Calculated properties

Q: What does r2SCAN give for rhombohedral Mn₃Re₂O₁₂ (space group R3̄)?
A: The magnetization M is 0.00 μB per atom.

Q: What does r2SCAN give for orthorhombic PrRh₂B₂ (space group Fddd) (remark: 4f moments left out)?
A: The magnetization M is 0.00 μB per atom.

Task: estimate the r2SCAN+rVV10 result for monoclinic BaSi₆ (space group C2/m).
Answer: magnetization M 0.00 μB per atom

Q: What does r2SCAN give for hexagonal Rb₆CdO₄ (space group P6₃mc)?
A: The magnetization M is 0.00 μB per atom.